DFT results

According to r²SCAN+D3(BJ), F (I-43m, no. 217) has a volume of the unit cell of 318.5 Å³ and a number of atoms in the cell of 16.

According to r²SCAN+D3(BJ)-ATM, Ga4Al4P3As5 (Cm) has a unit cell volume of 693.2 Å³, a number of atoms in the cell of 32 and a volume per atom of 21.66 Å³.

At the r²SCAN+rVV10 level, the mercury cadmium arsenide HgCdAs4 (F222, no. 22) shows a unit-cell volume (24 atoms) of 602.2 Å³.

At the SCAN level, ZrIrZnIn (F-43m) shows a unit-cell volume of 271.5 Å³ and a number of formula units Z of 4.

According to HISS, CoAuAgIn2 intermetallic (P3m1, no. 156) (remark: doubtful: the cell isn't fully relaxed) has a volume of the conventional unit cell (Z = 1) of 99.93 Å³ and a volume per atom of 19.99 Å³.

According to EAM (force field), TiW intermetallic (P3m1, no. 156) has a conventional cell volume of 105.8 Å³ and a number of atoms in the cell of 6.

At the MACE-MPA-0 (machine-learned potential) level, Mg4Hg2SeTe5 (Cm, no. 8) shows a cell volume (Z = 2) of 820.7 Å³.

At the rVV10 level, S (P42/mnm, no. 136) shows a unit cell volume (4 atoms) of 93.39 Å³ and a volume per atom of 23.35 Å³.